Simulation summary

When CrMn2Ru5 [Cm] is calculated with r2SCAN, the energy of formation is 0.00 eV/atom. When C11H17NO3S [P-1] is calculated with r2SCAN with spin–orbit coupling, the valence spin splitting is 0.00 meV, the valence spin splitting coefficient α is 0.00 eV Å, the conduction spin splitting is 0.00 meV and the conduction spin splitting coefficient α is 0.00 eV Å. When SbAsN6 [R3] (+0.5% [11-20] uniaxial strain) is calculated with r2SCAN (remark: doubtful), the static permittivity is 13.2. When Ge4SbTe5 [Immm] is calculated with r2SCAN+rVV10 (remark: elastically unstable), the elastic constant (C11) is 84.1 GPa, the elastic constant (C12) is 5.3 GPa, the elastic constant (C13) is 66.7 GPa, the elastic constant (C22) is 139 GPa, the elastic constant (C23) is 23.4 GPa and the elastic constant (C33) is 71.9 GPa. When glassy Ni54Ti27Mo19 is calculated with r2SCAN (remark: a learned potential made the glass; this method failed its lab check), the total thermal conductivity (100 K) is 2.14 W/(m K), the total thermal conductivity (150 K) is 3.04 W/(m K), the total thermal conductivity (200 K) is 3.87 W/(m K), the total thermal conductivity (250 K) is 4.67 W/(m K), the total thermal conductivity (400 K) is 7.07 W/(m K) and the total thermal conductivity (500 K) is 8.67 W/(m K). When a film of Ta (110) on WC-terminated W2C (110) is calculated with r2SCAN+rVV10 (remark: this method failed its lab check), the work of separation is 5.13 J/m², the work of adhesion (at most twice the metal's surface energy) is 5.13 J/m² and the contact angle is 37 degrees. When Sr7CaPd2O12 [R32] (at 600 K) is calculated with r2SCAN, the lattice thermal conductivity is 2.2 W/(m K), the isotopically pure lattice thermal conductivity is 2.2 W/(m K), the lattice thermal conductivity in 100 nm grains is 1.9 W/(m K), the lattice thermal diffusivity is 0.81 mm²/s, the isochoric heat capacity is 2.72 MJ/(m³ K) and the heat capacity weighted anharmonic linewidth percent of frequency is 3.8. When Ba8RhPt2Au [P2/m] is calculated with r2SCAN, the mean Bader charge (Ba) is 0.92 e, the mean Bader charge (Rh) is -1.99 e, the mean Bader charge (Pt) is -1.88 e and the mean Bader charge (Au) is -1.61 e. When VB3 [Amm2] is calculated with r2SCAN, the nearest neighbours (B–B) is 1.71 Å and the nearest neighbours (V–B) is 2.26 Å. When RuNi4Al5 [P4/mmm] is calculated with HSE12, the theoretical band gap is 0.00 eV. We ran r2SCAN+rVV10 on Fm-3m Al (110)/Fd-3m ZnAl2O4 (110) and found that its shortest distance across is 1.73 Å and its interface dipole is -0.656 eV. We ran r2SCAN on MgZnGeO4 [P4122] (at 600 K) and found that its lattice thermal conductivity (a) is 7.7 W/(m K), its lattice thermal conductivity (b) is 7.7 W/(m K) and its lattice thermal conductivity (c) is 8.4 W/(m K). When the (111) surface of ZrCu5 [F-43m] (ending in half a plane of Cu over Cu and Zr and, on the other side, ending in half a plane of Cu over 3 Cu) is calculated with r2SCAN, the mean surface energy is 1.81 J/m² and the mean tensile surface stress averaged over directions is 1.1 N/m. We ran r2SCAN on Sc2NiP [P2_1/m] and found that its elastic constant (C11) is 203 GPa, its elastic constant (C12) is 75.8 GPa, its elastic constant (C13) is 63.9 GPa, its elastic constant (C22) is 210 GPa, its elastic constant (C23) is 72.6 GPa and its elastic constant (C33) is 182 GPa. When R-3m CuRhO2 (10-14)/F-43m GaP (110) is calculated with r2SCAN+rVV10, the shortest distance across is 1.65 Å. We ran r2SCAN+rVV10 on HfHSeBr [R3m] and found that its mean electron mass is 0.79 m_e.